Computed values

monolayer PtS2 on Ga(010)
functional: r2SCAN+rVV10 with HSE06 band edges
remark: this method failed a lab check: a barrier's change between two contacts, against spectra
Schottky barrier Φn: 0.974 eV
Schottky barrier Φp: 1.68 eV

CuAu(101)/Y2SiO5(001) (X2 oxyorthosilicate type)
functional: r2SCAN+rVV10 with HSE06 band edges
Schottky barrier Φn: 3.71 eV